{"formula": "Cs2LiPuI6", "sg": "C2/m", "xc": "r²SCAN+rVV10", "E above hull [meV atom⁻¹]": 0.0, "cohesive energy Ec [eV/atom]": 3.15, "ρ [g cm⁻³]": 4.98, "formation energy with SOC [eV/atom]": -1.569}
{"formula": "Li2Tl3MoF9", "sg": "P-3m1", "xc": "r²SCAN+U", "E above hull [meV atom⁻¹]": 30, "ρ [g cm⁻³]": 6.66, "formation energy with SOC [eV/atom]": -2.510}
{"formula": "KGd(BH4)4", "sg": "P21/c", "xc": "r2SCAN", "E above hull [meV atom⁻¹]": 13, "cohesive energy Ec [eV/atom]": 3.39, "ρ [g cm⁻³]": 1.93}
{"formula": "C20H16CoN6O10", "sg": "P-1", "xc": "r²SCAN+rVV10", "E above hull [meV atom⁻¹]": 165, "cohesive energy Ec [eV/atom]": 5.23, "ρ [g cm⁻³]": 1.90}
{"formula": "CsReBr4", "sg": "Pbca", "xc": "r²SCAN+rVV10", "E above hull [meV atom⁻¹]": 52, "cohesive energy Ec [eV/atom]": 3.45, "ρ [g cm⁻³]": 5.24, "formation energy with SOC [eV/atom]": -0.989, "experiment": "density 5.11 g/cm³ (single crystal, X-ray density, X-ray diffraction); Cs2Re2Br8 (phase not stated): formation enthalpy -1171 kJ/mol (from heat of oxidation in aqueous bromate, solution calorimetry)"}
{"formula": "Fe2Cr(PO4)3", "sg": "R-3c", "xc": "r²SCAN+U", "E above hull [meV atom⁻¹]": 42, "ρ [g cm⁻³]": 3.53}
{"formula": "TlAgMnCl6", "sg": "P312", "xc": "r²SCAN+U+rVV10", "E above hull [meV atom⁻¹]": 31, "ρ [g cm⁻³]": 4.50, "formation energy with SOC [eV/atom]": -1.020}
{"formula": "Cu2S (copper(I) sulfide)", "sg": "Pnma", "xc": "r2SCAN", "E above hull [meV atom⁻¹]": 31, "cohesive energy Ec [eV/atom]": 3.77, "ρ [g cm⁻³]": 5.82, "experiment": "Cu2S (chalcocite, P21/c): density 5.5 g/cm³; Cu2S (phase not stated): cohesive energy 3.55 eV per atom (heats of formation)"}